compound	symmetry	case	experiment	theory	remark	result
trigonal CoVWN4 (cobalt vanadium tungsten nitride)	P3m1	-	-	DFT-r2SCAN	-	calculated least direct gap 0.63 eV
Ag2Nb(S2)(P2S6)	Pnma	-	-	DFT-HSE06	-	calculated least direct gap 2.74 eV
C12H9ClN4O6	P21	-	-	DFT-HSE06	-	calculated least direct gap 2.87 eV; calculated band gap with spin-orbit coupling 2.87 eV
KBiCl6	P1	-	-	DFT-HSE06	-	calculated least direct gap 3.09 eV; calculated band gap with spin-orbit coupling 2.81 eV; calculated least direct gap with spin-orbit coupling 2.94 eV
MgMnUO6	P42nm	-	-	DFT-HSE06	-	calculated least direct gap 2.97 eV; calculated band gap with spin-orbit coupling 2.69 eV
tetragonal Sn2MoO4 (tin molybdenum oxide)	P42/m	-	-	HSE06+D3	-	calculated least direct gap 1.33 eV; density 6.36 g/cm³
tetragonal CoFe3S4 (cobalt iron sulfide)	P-42m	-	-	DFT-r2SCAN	-	calculated least direct gap 0.52 eV
InMo3Re3Te8	R3	-	-	r2SCAN+rVV10	-	calculated least direct gap 0.68 eV
CsTb2Ag3Te5	Cmcm	-	-	DFT-HSE06	4f levels left out	calculated least direct gap 1.74 eV; calculated band gap with spin-orbit coupling 1.42 eV; calculated least direct gap with spin-orbit coupling 1.55 eV
calcite-type VBO3	R-3c	-	-	r2SCAN0	-	calculated least direct gap 4.30 eV
Sr2CuRuO6	C2/m	-	-	DFT-r2SCAN	-	calculated least direct gap 0.37 eV
triclinic GaCuCOCl4	P-1	-	-	DFT-HSE06	-	calculated least direct gap 5.13 eV; calculated band gap with spin-orbit coupling 5.10 eV
tetragonal Sr4CaAu2O8 (strontium calcium gold oxide)	I4/mmm	-	-	DFT-HSE06	-	calculated least direct gap 2.83 eV; calculated band gap with spin-orbit coupling 2.84 eV; calculated least direct gap with spin-orbit coupling 2.84 eV
monoclinic Cs2Pa3IrO12 (cesium protactinium iridium oxide)	C2/m	-	-	DFT-HSE06	-	calculated least direct gap 1.21 eV
BeZnSi2P4	I-42m	-	-	DFT-HSE06	-	calculated least direct gap 1.55 eV
PdPtSe2	P-4m2	-	-	DFT-HSE06	-	calculated least direct gap 0.75 eV; calculated band gap with spin-orbit coupling 0.43 eV; calculated least direct gap with spin-orbit coupling 0.60 eV
triclinic GaGeF7	P-1	-	-	r2SCAN+rVV10	-	calculated least direct gap 4.96 eV
triclinic CuSeO4	P-1	-	-	r2SCANh	-	calculated least direct gap 3.29 eV; density 4.73 g/cm³; energy above competing phases 29 meV/atom
cubic V-Mn-Co-Ga compound VMnCoGa	F-43m	no spin	-	DFT-r2SCAN	-	calculated least direct gap 0.28 eV
Sr3As4O12Cl2	P-3	-	-	DFT-HSE06	-	calculated least direct gap 5.29 eV
triclinic C34H22F4	P-1	-	-	DFT-HSE06	-	calculated least direct gap 2.86 eV; calculated band gap with spin-orbit coupling 2.74 eV
orthorhombic CdTl2GeO4	Pmn21	-	-	DFT-HSE06	-	calculated least direct gap 2.00 eV; calculated band gap with spin-orbit coupling 1.87 eV; calculated least direct gap with spin-orbit coupling 1.92 eV
chalcopyrite GaLiTe2	I-42d	on the r2SCAN+rVV10 structure	band gap 2.41 eV (chalcopyrite, single crystal, 298 K)	LC-ωPBE	-	calculated least direct gap 7.06 eV
monoclinic CaTiVP3O12	Cc	-	-	r2SCAN+U	-	calculated least direct gap 1.37 eV
triclinic C10H15ClN4O2S	P-1	-	-	DFT-HSE06	-	calculated least direct gap 2.78 eV; calculated band gap with spin-orbit coupling 2.72 eV
elpasolite ScKRb2F6	-	-	-	DFT-HSE06	-	calculated least direct gap 8.68 eV; calculated band gap with spin-orbit coupling 8.68 eV
triclinic C8H16CoO12	P-1	-	-	r2SCAN+U+rVV10	-	calculated least direct gap 2.22 eV
monoclinic NiZnP2O7	P21/c	-	-	DFT-HSE06	-	calculated least direct gap 5.67 eV
monoclinic NpRb2I2Cl4	C2/m	-	-	DFT-HSE06	-	calculated least direct gap 2.93 eV
triclinic Rb5Co2O4 (rubidium cobalt oxide)	P-1	-	-	DFT-r2SCAN	-	calculated least direct gap 0.80 eV
CsBePO4	Pnma	-	-	DFT-HSE06	-	calculated least direct gap 7.12 eV; calculated band gap with spin-orbit coupling 7.13 eV
AgZn3InS5	P1	-	-	DFT-HSE06	-	calculated least direct gap 2.41 eV; calculated band gap with spin-orbit coupling 2.41 eV